Crystal, Symmetry, Functional, Remark, Result, measured
BaSr3AsGe3, Pmm2, r²SCAN, "doubtful: the k-mesh, or the interpolation on it, may be too coarse", crystallographic density D_x 4.754 g/cm3; ⟨d_NN⟩ 3.002 Å; cell parameter a 4.367 Å; unit-cell edge length b 4.812 Å; c 11.52 Å; ⟨d⟩ from the As site to its 2 NNs 2.637 Å, -
ScCuAg2, P4mm, r²SCAN, -, crystallographic density D_x 7.901 g/cm3; ⟨d_NN⟩ 2.765 Å; cell parameter a 3.329 Å; c 6.149 Å; ⟨d⟩ from the Cu site to its 14 NNs 2.965 Å, -
Li18Cd11Sn9SbHS39, P1, r²SCAN, -, crystallographic density D_x 3.46 g/cm3; formation energy ΔE_cp relative to the most competing phases 26 meV/atom; atomization energy per atom 3.35 eV atom⁻¹, -
ZrMoN2, Pnma, HSE06, -, crystallographic density D_x 8.26 g/cm3; formation energy ΔE_cp relative to the most competing phases -36 meV/atom, -
Mo2TaSe2Te4, P3m1, r2SCAN+rVV10, -, crystallographic density D_x 7.594 g/cm3; ⟨d_NN⟩ 2.682 Å; cell parameter a 3.511 Å; c 21.32 Å; ⟨d⟩ from the Ta site to its 6 NNs 2.611 Å, -
Tb2Cu3Cr3Te6, P-3m1, r²SCAN, -, crystallographic density D_x 7.06 g/cm3; formation energy ΔE_cp relative to the most competing phases 440 meV/atom; N(E_F) 0.46 per eV per atom, -
Mg2Hf3TiCo2Ni4Sb6, P3m1, r²SCAN, -, crystallographic density D_x 8.71 g/cm3; formation energy ΔE_cp relative to the most competing phases 17 meV/atom; atomization energy per atom 4.56 eV atom⁻¹, -
Ti4MoC4, I4/m, PBEsol, -, crystallographic density D_x 5.68 g/cm3; formation energy ΔE_cp relative to the most competing phases 42 meV/atom; N(E_F) 0.44 per eV per atom, -
marcasite FeTe2, Pnnm, r²SCAN, -, crystallographic density D_x 8.13 g/cm3; formation energy ΔE_cp relative to the most competing phases 25 meV/atom; atomization energy per atom 3.13 eV atom⁻¹, "density = 8.07 g/cm³ (marcasite, from X-ray cell), cohesive energy = 3.02 eV per atom (atomization enthalpy at 298 K, from formation enthalpy)"
a-Si26.1Y13.5O36.2N24.2, -, a learned potential, -, dens. 3.683 g/cm3; number density 77.851 atoms/nm³; mean coordination of the cations 4.875, -
"a-SiO2–TiO2 (88 mol% SiO2, 12 mol% TiO2)", -, r2SCAN+rVV10, a learned potential made the glass; the cells have voids, mass density ρ_m 2.38 g/cm3, -
amorphous Zr-doped Al2O3 (17 cation % Zr), -, r2SCAN+rVV10, a learned potential made the glass, dens. 3.782 g/cm3; modulus of elasticity in tension 171.300 GPa; average cation coordination 5.017; average bond length 1.890 Å; formation energy per atom -3.308 eV atom⁻¹, -
Bi4GeS7, Cm, r2SCAN+rVV10, -, crystallographic density D_x 6.36 g/cm3, -
Ti8Mg3Cd, C2/m, PBEsol, -, crystallographic density D_x 4.354 g/cm3; ⟨d_NN⟩ 2.781 Å; cell parameter a 7.900 Å; unit-cell edge length b 7.989 Å; c 7.148 Å; lattice parameter β (conventional cell) 106.1 deg, -
LiNiCu2, Cmmm, r²SCAN, -, crystallographic density D_x 7.19 g/cm3; formation energy ΔE_cp relative to the most competing phases 28 meV/atom; atomization energy per atom 3.50 eV atom⁻¹; N(E_F) 0.44 per eV per atom, -
HfTiSi2C4, P3m1, r²SCAN, -, crystallographic density D_x 5.537 g/cm3; ⟨d_NN⟩ 1.956 Å; cell parameter a 3.263 Å; c 10.76 Å; ⟨d⟩ from the Ti site to its 4 NNs 2.017 Å, -
a-Al-Si-Y-O (cation ratio Al:Si:Y = 61:23:16), -, r2SCAN+rVV10, a learned potential made the glass, dens. 3.263 g/cm3; modulus of elasticity in tension 111.671 GPa; average cation coordination 4.637; average bond length 1.880 Å; formation energy per atom -3.245 eV atom⁻¹, -
WO3, Pnma, r²SCAN, -, crystallographic density D_x 7.38 g/cm3, "WO3 (monoclinic, P21/c): density = 7.2 g/cm³"
Ti2O3F2, Cmmm, r²SCAN, -, crystallographic density D_x 3.39 g/cm3; formation energy ΔE_cp relative to the most competing phases 18 meV/atom; atomization energy per atom 6.25 eV atom⁻¹, -
"cobalt-titanium-boron metallic glass (71 at.% Co, 15 at.% Ti and 14 at.% B)", -, r²SCAN, a learned potential made the glass, dens. 7.756 g/cm3; mean coordination number 12.215; average bond length 2.489 Å; formation energy per atom -0.065 eV atom⁻¹, -
Sr4MnPdO8, Cmmm, r²SCAN, -, crystallographic density D_x 5.71 g/cm3; formation energy ΔE_cp relative to the most competing phases 23 meV/atom; atomization energy per atom 5.06 eV atom⁻¹; N(E_F) 0.10 per eV per atom, -
Sc2Ga5IrO12, P-1, r²SCAN, -, crystallographic density D_x 6.03 g/cm3; atomization energy per atom 5.50 eV atom⁻¹, -
Co2ClF3, P2/m, r2SCAN+U+rVV10, -, crystallographic density D_x 4.23 g/cm3; formation energy ΔE_cp relative to the most competing phases 38 meV/atom, -
HgCdAsBr, P2/m, r2SCAN+rVV10, -, crystallographic density D_x 6.62 g/cm3; atomization energy per atom 2.07 eV atom⁻¹, -
WCo7, P-6m2, r²SCAN, -, crystallographic density D_x 11.2 g/cm3, -
GeVF5, C2/c, r2SCAN+U, -, crystallographic density D_x 3.68 g/cm3; formation energy ΔE_cp relative to the most competing phases 35 meV/atom, -
Na16Pt7GeH16F64, C2/m, r²SCAN, -, crystallographic density D_x 4.28 g/cm3; formation energy ΔE_cp relative to the most competing phases -1 meV/atom; atomization energy per atom 3.65 eV atom⁻¹, -
Nb3Mo2C, P21/m, r²SCAN, -, crystallographic density D_x 8.85 g/cm3; formation energy ΔE_cp relative to the most competing phases 59 meV/atom; atomization energy per atom 6.65 eV atom⁻¹; N(E_F) 0.54 per eV per atom, -
a-Ti-Nb-La-O (cation ratio Ti:Nb:La = 63:24:13), -, r2SCAN+rVV10, a learned potential made the glass, mass density ρ_m 4.46 g/cm3, -
ZrW2O7, P21, r2SCAN+rVV10, -, crystallographic density D_x 8.01 g/cm3; formation energy ΔE_cp relative to the most competing phases 48 meV/atom; atomization energy per atom 6.96 eV atom⁻¹; N(E_F) 0.06 per eV per atom, -
Ba4SrFeOs2O12, C2/m, r2SCAN+U, -, crystallographic density D_x 6.82 g/cm3; formation energy ΔE_cp relative to the most competing phases 34 meV/atom; N(E_F) 0.25 per eV per atom, -
BaCaCoN2, C2/m, r²SCAN, -, crystallographic density D_x 4.59 g/cm3; formation energy ΔE_cp relative to the most competing phases 46 meV/atom; atomization energy per atom 4.34 eV atom⁻¹, -